Crystal  Space group  Case  measured  Method  Remark  Result
orthorhombic ZnSiO3  Ibam  -  -  r2SCAN meta-GGA  -  conduction-band density-of-states effective mass 0.45 m_0; CB effective density of states at 300 K 7.5e+18 cm⁻³; ΔE to next CB 2.68 eV; effective hole mass 9.9 m_0; valence band DOS mass 14 m_0; valence-band effective DOS at 300 K 1.3e+21 cm⁻³
Ba3Fe2PtO9  P63mc  -  -  r2SCAN meta-GGA  -  volume per atom 13.1 Å³/atom
cubic ZnCo2Se4  Fd-3m  -  -  r2SCAN shifted to the HSE06 gap  -  direct absorption coefficient at 589 nm 9.8 per μm; limiting efficiency of a 0.5-micrometre-thick solar cell based on the direct absorption spectrum 11.0 %
monoclinic CoP2O6  C2/c  -  -  HSE06 hybrid DFT  -  ion-clamped dielectric constant 2.67; refractive index 1.63; birefringence 0.019; reflectance R (hν < E_g) 0.058; electronic dipole polarizability 9.16 Å³ per formula unit
monoclinic La3Cu4Ga2  C2/m  -  -  r2SCAN meta-GGA  -  ω_p 3.23 eV; root mean square (RMS) electron velocity on the Fermi surface 3.41 ×10⁵ m/s; interconnect figure of merit ρλ 18.3 ×10⁻¹⁶ Ω m²; lowest Drude plasma frequency 2.58 eV; highest plasma frequency ω_p in any direction 3.63 eV; ρλ product along the best axis 15.2 ×10⁻¹⁶ Ω m²
orthorhombic Ag2Te3  Fdd2  -  -  MACE-MPA-0 (machine-learned potential)  -  modulus of rigidity (Hill average) 6.15 GPa; E_VRH 16.98 GPa; Hill-averaged Poisson ratio 0.380; polycrystalline P-wave velocity 2.260 km s⁻¹; polycrystalline shear wave velocity 0.995 km s⁻¹; θ_D from the mean sound velocity 105.3 K
trigonal CsW3Cl9  P-3  evaluated at temperature T = 300 K  -  r2SCAN+U+rVV10  -  50% thermal conductivity accumulation frequency at 100 nm grain size 22 cm-1; 90% thermal conductivity accumulation frequency at 100 nm grain size 62 cm-1
monoclinic Ag4HgGe2S7  Cc  Cu-on-Ag substitution (site 2 of 4), substituted fraction x = 1/8  -  r2SCAN meta-GGA  -  unit-cell parameter a 17.55 angstrom; lattice constant b 6.767 angstrom; lattice constant c 10.50 angstrom; average of the 4 shortest interatomic distances from the doping site 2.306 angstrom; relative change in mean atomic volume -2.040 %
trigonal K2GeF6  P-3m1  -  density = 3.32 g/cm³  r2SCAN meta-GGA  -  energy above hull (E_hull) 0.0 meV atom⁻¹; cohesion energy 4.21 eV/atom; mass per unit volume 3.50 g/cc
orthorhombic RuIr  Pmma  -  -  r2SCAN meta-GGA  -  Re(ε) at 633 nm 3.4; imaginary dielectric function ε_2(633 nm) 38
orthorhombic Nb4InC2  Cmcm  -  -  r2SCAN meta-GGA  -  enthalpy of formation -0.40 eV/atom
tetragonal Ba4HgIn  P4/mmm  -  -  r2SCAN meta-GGA  -  DOS at the Fermi level (SOC included) 0.64 per eV per atom
RaBiBS4  C2/m  -  -  HSE06 hybrid DFT  -  calculated direct gap E_g^dir 2.96 eV; calculated band gap including spin-orbit coupling 2.42 eV; calculated smallest direct gap including spin–orbit coupling (SOC) 2.69 eV
Lu6UO12  R-3  -  -  r2SCAN meta-GGA  -  phonon cutoff frequency 735 cm-1; average phonon frequency 314 cm-1; T_D derived from the average phonon frequency 603 K; largest phonon DOS gap 58 cm-1; zero-point energy 58.4 meV atom⁻¹; heat capacity per unit mass at constant volume and 298 K 0.257 J/(g K)
HfZrAsP  R3m  -  -  r2SCAN meta-GGA  -  unit-cell parameter a 3.704 angstrom; lattice constant c 19.30 angstrom; mass per unit volume 8.157 g/cc; average distance from each atom to its closest neighbor 2.619 angstrom
chalcopyrite CuGaTe2  -  -  -  Hartree-Fock+SOC  -  volume per atom 31.6 Å³/atom
AuAsO4  C2/c  -  -  Boltzmann equation in the hybrid HSE06  -  off-diagonal share of the phonon thermal conductivity at 300 K calculated with HSE06 2.27 %; ratio of largest to smallest principal lattice thermal conductivity at 300 K from the phonon Boltzmann equation at the HSE06 level 2.66; HSE06-BTE phonon thermal conductivity at 300 K, minimised over all directions 5.18 W m⁻¹ K⁻¹; mode-averaged phonon linewidth normalized by frequency at 300 K with the HSE06 hybrid functional 1.4 %; HSE06-BTE ⟨κ_l⟩ at 300 K 9.90 W m⁻¹ K⁻¹
hexagonal Zr6Ti4Al3Sb3  P-62m  -  -  r2SCAN meta-GGA  -  enthalpy of formation -0.64 eV/atom
orthorhombic MnNbVO6  Pca21  -  -  r2SCAN+U  -  energy above hull (E_hull) 11 meV atom⁻¹; mass per unit volume 4.93 g/cc
orthorhombic ordered Mg0.5Zn0.5PbTe2  Pmm2  -  -  HSE06 hybrid DFT  -  enthalpy of formation -0.48 eV/atom
trigonal RbPbPmCl6  P-31c  -  -  HSE06 hybrid DFT  4f levels left out  calculated direct gap E_g^dir 5.70 eV
Sr3Zn2Sn7  Cmmm  -  -  r2SCAN meta-GGA  -  enthalpy of formation -0.39 eV/atom
wurtzite InP  P63mc  -  -  r2SCAN and r2SCAN+rVV10  signs depend on the cell's orientation  electronic contribution to the Pockels coefficient r33 -3.49 pm/V; electronic contribution to the Pockels coefficient r13 1.28 pm/V; electronic contribution to the Pockels coefficient r51 1.24 pm/V
monoclinic NaSbP2S6  P21  -  -  r2SCAN meta-GGA  -  G-modulus 10 GPa; Young's modulus E 24 GPa